DFT results

We ran r²SCAN+U on the lithium magnesium manganese oxide Li4MgMnO6 in C2 and found that its cell volume V (Z = 2) is 202.8 Å³.
We ran AM05 on intermetallic LaNiBi in F-43m and found that its cell volume V (Z = 4) is 291.1 Å³ and its volume per atom is 24.26 Å³.
We ran SOGGA on Ba2 Br1 Sb1 in P4/mmm and found that its cell volume V is 156.8 Å³ and its number of atoms in the cell is 4.
When CsNd2CuS4 in Cmcm is calculated with HSE06, the cell volume V (Z = 4) is 840.0 Å³ and the volume per atom is 26.25 Å³.
When wurtzite ZnTe is calculated with SevenNet-0+D3(BJ) (machine-learned potential), the cell volume V (Z = 2) is 113.0 Å³.
When the tantalum niobium carbide TaNbC2 in P-6m2 is calculated with PBEsol, the cell volume V is 45.32 Å³, the number of formula units Z is 1 and the volume per atom is 11.33 Å³.
When intermetallic ScTiCu in P-62m is calculated with r²SCAN+rVV10, the cell volume V (9 atoms) is 158.4 Å³.
When S2 Se2 Sn5 Te1 in R3m is calculated with PET-OMat-S (machine-learned potential), the cell volume V (hexagonal axes) is 832.3 Å³ and the number of atoms in the cell is 30.